First-principles data

| crystal | space group | case | method | remark | result | experiment |
|---|---|---|---|---|---|---|
| Y₇Zr intermetallic | Fm3̄m | - | r²SCAN | - | states at the Fermi level 1.23 per eV per atom | - |
| Ca₃PtAu₂ intermetallic | Cmmm | - | r²SCAN | - | permittivity at 633 nm (ε1) -6.2; permittivity at 633 nm (ε2) 15 | - |
| BaCaPd₁₀ intermetallic | Pmmm | - | r²SCAN | - | formation energy -0.36 eV/atom | - |
| YMoRu intermetallic | Imma | - | r²SCAN | - | colour CIELAB (L*) 85; colour CIELAB (a*) -1; colour CIELAB (b*) 2; colour CIELAB (C*) 2 | - |
| Ni₃VSeS₃ | R3m | - | r²SCAN | - | shear modulus 25.1 GPa; Young's modulus 64.7 GPa; Poisson ratio 0.29; density 4.52 g/cm³; hydrostatic bulk modulus 50.7 GPa; universal anisotropy index 0.84 | - |
| barium zinc silicide (BaZnSi) | Pmmm | - | r²SCAN | - | interband ε2 (0.5 eV) 30; interband ε2 (0.75 eV) 24; interband ε2 (1 eV) 17; interband ε2 (1.25 eV) 15; interband ε2 (1.5 eV) 15; interband ε2 (2 eV) 8.9 | - |
| gallium aluminum oxide (Ga₃AlO₆) | P1̄ | Mg at the Ga position, atomic position 2i: 0.08, 0.32, 0.19 | HSE06 | further charges may be stable | transition level above valence band (0/-1) 0.74 eV; transition level below conduction band (0/-1) 3.89 eV | - |
| Rb2Li2ZrTe4 | C222 | - | r2SCAN+rVV10 shifted to the HSE06 gap | - | computed onset above band gap 0.40 eV; onset of direct absorption at 10 per μm 2.99 eV; direct absorption at 589 nm 0.00 per μm; efficiency of an ideal solar cell 0.5 μm thick by direct absorption 11.4 % | - |
| BaMnP2S8 | P-3 | - | r²SCAN | - | elastic constant (C11) 86.0 GPa; elastic constant (C12) 16.5 GPa; elastic constant (C13) 18.1 GPa; elastic constant (C33) 51.7 GPa; elastic constant (C44) 27.5 GPa; elastic constant (C14) 6.4 GPa | - |
| K₄Li₂MgSiAs₄ | I4̄2m | - | r2SCAN+rVV10 | - | density 2.99 g/cm³; cohesive energy 2.84 eV/atom | - |
| rhombohedral BaTiO3 | R3m | Ru on Ti's site | HSE06 | - | transition level above valence band (0/-1) 2.37 eV; transition level below conduction band (0/-1) 1.83 eV; transition level above valence band (-1/-2) 2.76 eV; transition level below conduction band (-1/-2) 1.44 eV | - |
| Heusler CeCu₂In | - | - | HSE06 | - | computed band gap 0.00 eV | band gap = 0 eV (cubic Heusler type, a metal, no gap) |
| ScNi intermetallic | Cmcm | - | r²SCAN | - | bulk modulus 101 GPa | - |
| CsPrS2 | R-3m | N on S's site | r2SCAN+rVV10 with HSE06 band edges | further charges may be stable; 4f levels left out | transition level above valence band (+2/+1) 1.02 eV; transition level below conduction band (+2/+1) 1.99 eV; transition level above valence band (+1/-1) 1.05 eV; transition level below conduction band (+1/-1) 1.95 eV | - |
| cesium plutonium fluoride (Cs₄PuF₁₀) | I4/m | - | r²SCAN | - | volume 23.0 Å³/atom | - |
| YTaGa intermetallic | P4/nmm | - | r²SCAN | - | plasma frequency 3.48 eV; rms Fermi velocity 5.42 ×10⁵ m/s; resistivity times mean free path 23.5 ×10⁻¹⁶ Ω m²; lowest plasma frequency 0.86 eV; highest plasma frequency 4.22 eV; resistivity times mean free path along best axis 16.2 ×10⁻¹⁶ Ω m² | - |